Crystal & Space group & Theory & Remark & Result \\
\hline
Nb1 O4 Ta1 & C2/m, #12 & r2SCAN & - & volume of the conventional unit cell (24 atoms) 325.2 Å³ \\
Ag3 In2 & P-3m1, #164 & PBEsol & - & unit cell volume (5 atoms) 102.4 Å³; volume per atom 20.48 Å³ \\
Si & Ia-3, #206 & MEAM (force field) & - & unit cell volume 282.8 Å³; number of atoms in the cell 16 \\
Cd7 S2 Se2 Te3 & C2/m, #12 & r2SCAN & - & unit cell volume (Z = 2) 685.1 Å³ \\
H1 Hg1 I1 & P1, #1 & HSE06+D3 & - & cell volume 184.2 Å³; number of atoms in the cell 6 \\
YCr4Mn3O12 & Im-3 & PBE+U & - & unit-cell volume 418.4 Å³; number of atoms in the cell 40 \\
Mg1 O6 Sr1 Ta1 Y1 & F-43m, #216 & SevenNet-0 (machine-learned potential) & - & unit cell volume 503.4 Å³; number of formula units Z 4 \\
O6 Sn1 Y2 Zn1 & C2/m, #12 & HSE06 & - & unit cell volume 249.3 Å³; number of formula units Z 2 \\
Ge2 La3 Pd1 Pt1 & C2/c, #15 & PET-MAD-S 1.6 (machine-learned potential) & - & cell volume (Z = 4) 709.5 Å³ \\
Na6 O12 Sb1 Sr4 Ta1 & F222, #22 & r2SCAN & - & conventional cell volume (Z = 4) 1320 Å³ \\
Ag1 Hg1 Rb1 Se2 & I-4m2, #119 & HSE06 & - & conventional cell volume (10 atoms) 283.5 Å³ \\
ilmenite-type MgGeO3 & R-3 & rigid-ion Morse (force field) & - & unit-cell volume (hexagonal axes, 30 atoms) 297.7 Å³; volume per atom 9.924 Å³ \\
ZrFeRhGa & F-43m & PBEsol & - & volume of the unit cell 228.5 Å³; number of formula units Z 4 \\
CrZnAl2 & I-4m2 & HISS & doubtful: a missing or small moment may come from starting with too little spin, or none & unit cell volume (8 atoms) 106.2 Å³ \\
In1 Lu7 O12 & Pm, #6 & SevenNet-0 (machine-learned potential) & - & volume of the conventional unit cell (20 atoms) 240.5 Å³ \\
Cd4 Mn1 Te5 & I-4m2, #119 & r2SCAN+rVV10 & - & unit-cell volume (Z = 2) 676.2 Å³; volume per atom 33.81 Å³ \\